Ce7BBr12 (space group No. 148) by r2SCAN+U → magnetization M 0.00 μ_B/atom
PbAs2O6 (space group No. 162) by DFT-r2SCAN → bulk modulus B_0 130 GPa
In2Ta3Se6 (space group No. 187) by r2SCAN+rVV10 → monolayer thickness excluding van der Waals radii 20.26 Å, layer strain upon isolation from the bulk 0.0 %, interlayer distance in the bulk crystal 23.90 Å, shortest interlayer contact 3.64 Å
Cs3GeF7 (space group No. 127), n-type conduction by HSE06 + SOC → absolute Seebeck coefficient S(T = 600 K) at doping level N = 1e+18 cm⁻³ -499 μV K⁻¹, absolute Seebeck coefficient S(T = 600 K) at doping level N = 1e+19 cm⁻³ -303 μV K⁻¹, absolute Seebeck coefficient S(T = 600 K) at doping level N = 1e+20 cm⁻³ -128 μV K⁻¹
Ga3AsSe3 (space group No. 160) by r2SCAN+rVV10 → E_form -0.60 eV/atom
Sr5Ca5Mg2 (space group C2/m) by DFT-r2SCAN → minimum calcium–magnesium bond distance d_min 3.50 Å, minimum strontium–magnesium bond distance d_min 3.68 Å, minimum strontium–calcium bond distance d_min 3.76 Å, nearest-neighbour spacing d(Ca–Ca) 4.04 Å
CsMnGe2Br8 (space group No. 2) by r2SCAN+U+rVV10 → energy above the hull (EAH) 121 meV per atom, mass density 4.08 g/cm³
BaZnGaSi2 (space group No. 119) by DFT-HSE06 → average DOS within approximately ±0.2 eV of the Fermi level 0.167 states/eV per atom
Cu2ZnSiTe4 (space group No. 82) by r2SCAN+rVV10 → rigidity modulus 28.3 GPa, Young's modulus 73.3 GPa
Rh5AuZn6 (space group No. 71) by DFT-r2SCAN → bare conduction-electron plasma energy E_p 5.30 eV, minimum unscreened plasma energy over polarizations 4.82 eV, lowest-energy plasmon 18.76 eV, localized surface plasmon resonance quality factor −ε_1/ε_2 at 633 nm 0.08, α_s (opaque sample) 39 %, visible light transmittance of a 10 nm film 25 %
HfTaW14 (space group No. 65) by DFT-r2SCAN → electric field gradient (EFG) V_zz at hafnium nuclei 2.63 ×10²¹ V/m², η of the EFG at Hf 0.17, absolute value of eQV_zz/h at the hafnium nucleus 215 MHz, highest Hf NQR frequency 45.9 MHz, electric field gradient (EFG) V_zz at tantalum nuclei -4.28 ×10²¹ V/m², η of the EFG at Ta 0.64
cubic ZnS(100) covered by ThN(100), fit 2 by r2SCAN+rVV10 → shortest distance across the interface 2.08 Å, interface dipole potential step ΔV -1.05 eV
MnSbPoO6 (space group No. 9) by r2SCAN+U → electron density-of-states effective mass 2.5 m_0, effective conduction band density of states (300 K) 9.8e+19 per cm³, energy of the next same-spin conduction band above the lowest conduction band 0.25 eV, energy separation to the opposite-spin conduction band minimum 0.96 eV, effective hole mass 2.8 m_0, valence-band density-of-states effective mass 4.0 m_0
NH6PO4 (space group I-42d), electrons by HSE06 + SOC → max. power factor/τ (T = 300 K) 3.0 ×10¹⁰ W/(m K² s), max. power factor/τ (T = 600 K) 8.4 ×10¹⁰ W/(m K² s), max. power factor/τ (T = 900 K) 15 ×10¹⁰ W/(m K² s)
SmMn6Ge6 (space group P6/mmm) by DFT-r2SCAN (remark: 4f moments left out) → logarithmic derivative of the magnetic moment with respect to volume 1.10, bulk modulus under hydrostatic loading 126 GPa
Zn2SnSiAs4 (space group No. 121), 300 K by DFT-r2SCAN → median free path ℓ of the phonons that carry heat 220 nm, median group velocity v_g of the heat carriers 2.4 km/s, median lifetime of heat-carrying phonons 75 ps
Rb3CeBi3S8 (space group No. 166) by r2SCAN+rVV10 → n(Rb 4p) per atom summed over filled states 6.0, centre of gravity of the occupied Rb 4p states with respect to the top of the valence band -10.33 eV, n(Ce 5d) per atom summed over filled states 2.1, n(Ce 4f) per atom summed over filled states 1.0, centre of gravity of the occupied Ce 4f states with respect to the top of the valence band -0.74 eV, n(Bi 6s) per atom summed over filled states 2.0
P4/mmm BaNb7O9(001) on Cmcm HfGe2(010) by r2SCAN+rVV10 → interface separation energy 1.64 J/m^2, shortest distance across the interface 2.15 Å, contact potential difference Φ(BaNb7O9) − Φ(HfGe2) -0.81 eV
hexagonal BN(0001) covered by InGaO3(0001) by r2SCAN+rVV10 → interface separation energy 0.21 J/m^2, shortest distance across the interface 2.84 Å, interface dipole potential step ΔV -1.36 eV
RbH(100)/MgAl2O4(100) interface by r2SCAN+rVV10 with HSE06 band edges → valence band discontinuity ΔE_v (positive if higher in RbH) 3.17 eV, conduction band discontinuity ΔE_c (positive if higher in RbH) -0.195 eV
CdHg4Te5 (space group No. 119) by DFT-r2SCAN → mean atomic volume 35.5 Å3/atom
In3GaAs3P (space group No. 123), -2.4% (001) biaxial strain by DFT-HSE06 → calculated E_gap 0.00 eV
amorphous YO (atomic ratio Y:O = 40:60), Be-on-Y substitution, avg. over sites by DFT-HSE06 (remark: this method missed its lab check; a learned potential made the glass) → vertical defect level above E_v, charge state 0 to -1 2.60 eV, vertical CTL (0 → -1) depth from the CBM 2.60 eV
BaNiSi2 (space group R-3m) by DFT-r2SCAN → ρ × λ (worst axis) 32.0 ×10⁻¹⁶ Ω m²